Ti$_{2}$V$_{3}$Ru (P6$_{3}$/mmc, #194) by r2SCAN meta-GGA => nearest neighbours (V–V) 2.47 Å, nearest neighbours (V–Ru) 2.49 Å, nearest neighbours (Ti–V) 2.84 Å
K$_{3}$CdIn$_{3}$Br$_{8}$ (R-3m, #166) by r²SCAN+rVV10 => nearest neighbours (Cd–Br) 2.81 Å, nearest neighbours (K–Br) 3.22 Å, nearest neighbours (In–Br) 3.28 Å
Li$_{2}$Pb$_{2}$WO$_{6}$ (P-3, #147) by r²SCAN+rVV10 => nearest neighbours (W–O) 1.92 Å, nearest neighbours (Li–O) 1.93 Å, nearest neighbours (Pb–O) 2.20 Å
SrPtGa$_{2}$Ge (Imm2, #44) by r2SCAN meta-GGA => nearest neighbours (Pt–Ga) 2.56 Å, nearest neighbours (Ga–Ga) 2.57 Å, nearest neighbours (Ga–Ge) 2.57 Å, nearest neighbours (Sr–Ge) 3.30 Å
MnAm$_{2}$O$_{2}$Se$_{2}$ (P-4m2, #115) by r2SCAN meta-GGA => nearest neighbours (Am–O) 2.32 Å, nearest neighbours (Mn–Se) 2.53 Å
Na$_{2}$BaNp$_{2}$O$_{7}$ (I4/mmm, #139) by r2SCAN meta-GGA => nearest neighbours (Np–O) 1.98 Å, nearest neighbours (Na–O) 2.31 Å, nearest neighbours (Ba–O) 2.94 Å
Pt$_{7}$InSi$_{2}$ (I4/mmm, #139) by r2SCAN meta-GGA => nearest neighbours (Pt–Si) 2.42 Å, nearest neighbours (Pt–In) 2.82 Å
Mn$_{4}$Ir$_{7}$Ge$_{6}$ (Im-3m, #229) by r2SCAN meta-GGA => nearest neighbours (Ir–Ge) 2.47 Å, nearest neighbours (Mn–Ir) 2.84 Å
α-Na$_{2}$NpO$_{4}$ by r²SCAN+U => nearest neighbours (Np–O) 1.89 Å, nearest neighbours (Na–O) 2.34 Å
Ti2MnFe (P4/mmm) by r2SCAN meta-GGA => nearest neighbours (Ti–Fe) 2.58 Å, nearest neighbours (Ti–Mn) 2.66 Å
MgNiSi (I4/mmm, #139) by r2SCAN meta-GGA => nearest neighbours (Ni–Si) 2.34 Å, nearest neighbours (Mg–Ni) 2.69 Å
Y2Sc3In4 (Pnma) by r2SCAN meta-GGA => nearest neighbours (In–In) 2.88 Å, nearest neighbours (Sc–In) 2.95 Å, nearest neighbours (Y–In) 3.14 Å
H$_{5}$BNCl (Cmc2$_{1}$, #36) by r²SCAN+rVV10 => nearest neighbours (N–H) 1.02 Å, nearest neighbours (H–B) 1.20 Å, nearest neighbours (B–Cl) 1.92 Å
C9H14O2 (P21) by r²SCAN+rVV10 => nearest neighbours (H–O) 0.98 Å, nearest neighbours (C–H) 1.09 Å, nearest neighbours (C–O) 1.22 Å, nearest neighbours (C–C) 1.51 Å
Ba$_{2}$Co(BO$_{3}$)$_{2}$ (C2/m, #12) by r²SCAN+U => nearest neighbours (B–O) 1.38 Å, nearest neighbours (Co–O) 2.10 Å, nearest neighbours (Ba–O) 2.73 Å
YPd$_{12}$Sn$_{3}$ (P4/mmm, #123) by r2SCAN meta-GGA => nearest neighbours (Pd–Sn) 2.81 Å, nearest neighbours (Pd–Pd) 2.82 Å, nearest neighbours (Y–Pd) 2.85 Å
La4CO2S (P2/m) by r2SCAN meta-GGA => nearest neighbours (La–O) 2.61 Å, nearest neighbours (La–C) 2.68 Å, nearest neighbours (La–S) 2.83 Å
YInTeS (R3m, #160) by r²SCAN+rVV10 => nearest neighbours (Y–S) 2.70 Å, nearest neighbours (Y–Te) 3.14 Å, nearest neighbours (In–Te) 3.17 Å
γ-Ni$_{2}$SiO$_{4}$ by r²SCAN+U => nearest neighbours (Si–O) 1.66 Å, nearest neighbours (Ni–O) 2.07 Å
Cs2UCl5F (No. 8) by r²SCAN+U => nearest neighbours (U–F) 2.08 Å, nearest neighbours (U–Cl) 2.61 Å, nearest neighbours (Cs–F) 3.24 Å, nearest neighbours (Cs–Cl) 3.57 Å
LaCe$_{2}$O$_{4}$Br (P2/m, #10) by r²SCAN+U => nearest neighbours (Ce–O) 2.25 Å, nearest neighbours (La–O) 2.52 Å, nearest neighbours (Ce–Br) 3.52 Å
Sc$_{4}$MgAu$_{5}$ (P4/mmm, #123) by r2SCAN meta-GGA => nearest neighbours (Sc–Au) 2.88 Å, nearest neighbours (Mg–Au) 2.91 Å
C$_{16}$H$_{14}$BrNO$_{2}$S$_{2}$ (P-1, #2) by r²SCAN+rVV10 => nearest neighbours (C–H) 1.08 Å, nearest neighbours (C–N) 1.16 Å, nearest neighbours (C–O) 1.34 Å, nearest neighbours (C–C) 1.37 Å, nearest neighbours (C–S) 1.71 Å, nearest neighbours (C–Br) 1.90 Å
Ba2Zn5Al3 (P-4m2) by r2SCAN meta-GGA => nearest neighbours (Zn–Zn) 2.61 Å, nearest neighbours (Al–Al) 2.70 Å, nearest neighbours (Zn–Al) 2.70 Å, nearest neighbours (Ba–Al) 3.48 Å